Task: estimate the r2SCAN+D4 result for BrNO2 (Pmmn, no. 59).
Answer: total magnetic moment 0.00 μB/formula unit

Q: What does DFT (PBEsol) give for CFe2MnSc (P4/mmm, no. 123) (remark: doubtful)?
A: The total magnetic moment is 3.61 μB/formula unit.

Q: What does DFT (PBEsol) give for B2CdKPd4 (I-42m, no. 121)?
A: The total magnetic moment is 0.00 μB/formula unit.

Task: estimate the r2SCAN meta-GGA result for LaOsSi2 (P21/m).
Answer: total magnetic moment 0.00 μB/formula unit

Q: What does r2SCAN meta-GGA give for GaMnZn2 (I4/mmm, no. 139)?
A: The total magnetic moment is 0.00 μB/formula unit.

Q: What does r2SCAN+rVV10 give for AsFeSn (Fmmm, no. 69)?
A: The total magnetic moment is 0.00 μB/formula unit.

Q: What does r2SCAN meta-GGA give for YCo3Ga2 (Cmmm)?
A: The total magnetic moment is 0.00 μB/formula unit.

Q: What does r2SCAN meta-GGA give for AcAuPb (F-43m, no. 216)?
A: The total magnetic moment is 0.00 μB/formula unit.